First-principles data

- L12 TiCo<sub>3</sub> [Pm-3m], Ti 2p photoelectron line, reference: titanium, in space group 194: r²SCAN binding energy from the Fermi level 453.83 eV, binding energy shift 0.03 eV, initial state part of the shift -0.11 eV, screening part of the shift 0.14 eV
- hexagonal MoS<sub>2</sub>(0001) on a Sb<sub>2</sub>TeSe<sub>2</sub>(0001) substrate: r2SCAN+rVV10 work of separation 0.30 J/m², shortest distance across 3.56 Å
- ScTi2Nb [P4/mmm]: r²SCAN largest spin moment within a sphere 0.89 μB
- ordered Ba<sub>0.5</sub>Sr<sub>0.5</sub>O [R-3m], substitutional nitrogen on the oxygen site (NO): r2SCAN with HSE06 band edges unpaired electrons (charge +3) 0.00, unpaired electrons (charge +2) 1, unpaired electrons (charge +1) 2, unpaired electrons (charge 0) 1, unpaired electrons (charge -1) 0.00